Calculated properties

Nb$_{2}$Pt$_{6}$Rh (C2/m) was studied in DFT (r2SCAN), where its plasma frequency equals 3.21 eV, its rms band velocity at the Fermi level equals 3.42 ×10⁵ m/s, its ρ$_{0}$ × λ equals 17.7 ×10⁻¹⁶ Ω m², its smallest intraband plasma frequency equals 2.91 eV, its maximum Drude plasma frequency equals 3.46 eV and its best-axis ρλ equals 16.3 ×10⁻¹⁶ Ω m².

Within r2SCAN+rVV10, AuPd$_{4}$Te$_{8}$ (R$\bar{3}$m) is found to have a plasma frequency of 3.63 eV, an rms band velocity at the Fermi level of 5.32 ×10⁵ m/s, a ρ$_{0}$ × λ of 21.0 ×10⁻¹⁶ Ω m², a smallest intraband plasma frequency of 3.63 eV, a maximum Drude plasma frequency of 3.65 eV and a best-axis ρλ of 20.6 ×10⁻¹⁶ Ω m².

La5Sn4 (C2/m) was studied in DFT (r2SCAN), where its formation enthalpy equals -0.87 eV/atom.

Within DFT (PBEsol), AuCa$_{2}$Sr (P4mm) is found to have a DOS within ~0.2 eV of E$_{F}$ of 0.881 states/eV per atom, a ⟨v$_{F}$⟩ of 3.623 10⁵ m/s, a shear modulus (VRH average) of 13.85 GPa, a VRH Young's modulus of 35.27 GPa, an elastic stiffness c11 of 55.29 GPa and an elastic stiffness c12 of 10.96 GPa.

As$_{6}$Cs$_{3}$PaU$_{2}$ (C2/m) was studied in r2SCAN+rVV10, where its magnetization M equals 0.00 μB/atom.

Within r2SCAN+rVV10, amorphous HfAlZrO$_{x}$N$_{y}$ (Hf:Al:Zr = 80:15:5, O:N = 73:27) (remark: a learned potential made the glass) is found to have a Cahill–Pohl κ$_{min}$ at 300 K of 0.95 W/m·K, a high-temperature k$_{min}$ from the Cahill model of 1.1 W/m·K, a longitudinal wave velocity of 5.04 km/s and a transverse speed of sound of 2.60 km/s.

C10H12N2O8S2 (P-1) was studied in r2SCAN+rVV10, where its N 2p PDOS per atom integrated over occupied states equals 3.5, its occupied N 2p band center relative to the valence band maximum equals -6.20 eV, its S 3p PDOS per atom integrated over occupied states equals 1.3 and its occupied S 3p band center relative to the valence band maximum equals -5.76 eV.

Within DFT (r2SCAN), Pd$_{3}$Sb$_{4}$Zr$_{3}$ (I$\bar{4}$3d) is found to have a B/G of 2.52, a longitudinal sound velocity v$_{L}$ of 4.68 km/s, a sound velocity v$_{T}$ (shear mode) of 2.38 km/s, an average sound velocity of 2.67 km/s, a characteristic Debye temperature Θ of 289 K and a κ$_{min}$ of 0.69 W/m·K.

Within r2SCAN+rVV10, NiPtTe2 (R3m) is found to have a relaxation strain of the exfoliated layer of -1.6 %, a repeat distance per layer in the bulk of 6.56 Å and a minimum interatomic separation between neighbouring layers of 3.62 Å.

Within DFT (r2SCAN), AcHSnZn (P3m1) is found to have an average volume per atom of 21.5 Å³/atom.

Within DFT (r2SCAN), B$_{3}$Na$_{3}$O$_{9}$Y$_{2}$ (Amm2) is found to have a d$_{NN}$(B–O) of 1.36 Å, a d$_{NN}$(Na–O) of 2.29 Å and a d$_{NN}$(Y–O) of 2.31 Å.

Within HISS, InScTe$_{2}$ (R3m) is found to have a DOS within ~0.4 eV of E$_{F}$ of 0.136 states/eV per atom.

Interstitial H in Sr2(CN2)Cl2 (C2/m) (in the growth that favours it most) was studied in r2SCAN with HSE06 band edges, where its formation energy at the VBM for charge state +1 equals -0.85 eV, its formation energy at the VBM for charge state 0 equals 2.80 eV and its formation energy at the VBM for charge state -1 equals 5.29 eV.

Cd$_{3}$MgSe$_{3}$Te (P3m1) was studied in DFT (PBEsol), where its lowest ω$_{opt}$(Γ) (< 0 if imaginary) equals 26.60 cm⁻¹.

Within DFT (r2SCAN), MgHf2Zr (P4mm) is found to have a real part of the dielectric function at 633 nm of -5.4 and an optical dielectric constant (imaginary part, 633 nm) of 22.

MgRu$_{2}$ScZr$_{2}$ (I4mm) was studied in PET-MAD-S 1.6 (machine-learned potential), where its shear modulus (VRH average) equals 49.65 GPa, its VRH Young's modulus equals 126.5 GPa, its largest normal-mode wavenumber at the simulation cell's Brillouin-zone center equals 279.7 cm⁻¹, its excess enthalpy over a mechanical mixture of P4/mmm MgSc$_{3}$Ru$_{2}$ and P4/mmm MgZr$_{3}$Ru$_{2}$ equals -27.14 meV per atom, its Poisson's ratio from the Hill-averaged bulk and shear moduli equals 0.274 and its polycrystalline longitudinal sound velocity equals 4.910 km/s.

Ba$_{6}$ClFe$_{7}$O$_{16}$ (I$\bar{4}$2d) was studied in r2SCAN+U+rVV10, where its calculated energy gap equals 3.05 eV.

Within DFT (r2SCAN), FeV$_{3}$ (Pm$\bar{3}$n) ((001) biaxial strain, ε = -0.75%) is found to have a lowest ω$_{opt}$(Γ) (< 0 if imaginary) of 185.4 cm⁻¹.

Within DFT (LDA), CoMgNi$_{3}$O$_{8}$ (R$\bar{3}$m) ((11$\bar{2}$0) biaxial strain, ε = +1.5%) is found to have a DOS within ~0.4 eV of E$_{F}$ of 0.696 states/eV per atom.

Al$_{3}$InPd$_{4}$ (R3) was studied in DFT (r2SCAN), where its N(E$_{F}$) equals 0.27 per eV per atom.

Within DFT (r2SCAN), Tb3Cu4Sn4 (Immm) (remark: 4f levels left out) is found to have a calculated band gap in the presence of spin-orbit coupling of 0.00 eV.

the Mo$_{0.25}$W$_{0.75}$Se$_{2}$/ZrS$_{2}$ vdW heterojunction was studied in r2SCAN+rVV10 with HSE06 band edges, where its conduction band offset of Mo$_{0.25}$W$_{0.75}$Se$_{2}$ with respect to ZrS$_{2}$ equals 1.339 eV.

Within DFT (r2SCAN), Ge$_{6}$LuMn$_{6}$ (P6/mmm) is found to have a bulk elastic modulus of 137 GPa.

NaTa$_{2}$Te$_{4}$ (C2/m) was studied in r2SCAN+rVV10, where its plasma frequency equals 1.93 eV, its rms band velocity at the Fermi level equals 3.22 ×10⁵ m/s, its ρ$_{0}$ × λ equals 44.5 ×10⁻¹⁶ Ω m², its smallest intraband plasma frequency equals 1.48 eV, its maximum Drude plasma frequency equals 2.57 eV and its best-axis ρλ equals 28.4 ×10⁻¹⁶ Ω m².

GePb (Pmm2) was studied in DFT (r2SCAN), where its lowest ω$_{opt}$(Γ) (< 0 if imaginary) equals 16.79 cm⁻¹.

Br$_{3}$IRb$_{4}$ (Cmmm) was studied in PET-MAD-S 1.6 (machine-learned potential) (remark: without LO-TO splitting), where its highest-frequency Γ mode without LO–TO splitting equals 94 cm⁻¹.

Bi$_{4}$Li$_{3}$MgSn$_{4}$Y$_{4}$ (P$\bar{4}$2m) was studied in r2SCAN+rVV10, where its ratio of the second-largest to the largest principal plasma energy equals 1, its solar absorptance α$_{s}$ (flat surface) equals 51 %, its visible light transmittance of a film 10 nm thick equals 32 %, its LSPR quality factor −ε′/ε″ (λ = 1550 nm) equals 1.13, its power reflection coefficient at 1550 nm equals 71 % and its ΔR between polarizations at 1550 nm equals 43 points.

Co9B2Ge4 (I-42m) was studied in DFT (r2SCAN), where its DOS within ~0.4 eV of E$_{F}$ equals 0.594 states/eV per atom, its spin polarisation near the Fermi level equals -30.12 % and its maximum spin magnetic moment on a single atom equals 0.924 μ_B.

S$_{6}$TaU$_{2}$ (P2$_{1}$/c) was studied in DFT (r2SCAN), where its CBM effective mass equals 3.80 m_e.

Al on the Si site (Al$_\text{Si}$) in zircon (ZrSiO$_{4}$) was studied in r2SCAN with HSE06 band edges (remark: further charges may be stable), where its zero-phonon line energy E$_{ZPL}$ for capture of an electron by the defect with charge 0 equals 5.42 eV, its E$_{rel}$ (e⁻ capture at q = 0) equals 1.14 eV, its mean phonon energy E$_{ph}$ for capture of an electron by the 0 charge state equals 63 meV, its S (Huang–Rhys, lower bound) for e⁻ capture at q = 0 equals 18.3, its classical ΔE$_{b}$ for nonradiative electron capture at charge 0 equals 4.00 eV and its luminescence peak if a centre of charge 0 captures an electron radiatively equals 4.28 eV.

Within DFT (r2SCAN), Ni2Pt5Cu2 (C2/m) is found to have a Ni 3d projected DOS at the Fermi level (states/eV per Ni atom) of 1.71, a Pt 5d projected DOS at the Fermi level (states/eV per Pt atom) of 0.92 and a Cu 3d projected DOS at the Fermi level (states/eV per Cu atom) of 0.30.

Within hybrid DFT (HSE06), AlIn3P2AsSb (P1) (+2% uniaxial strain along [010]) is found to have an average volume per atom of 27.2 Å³/atom.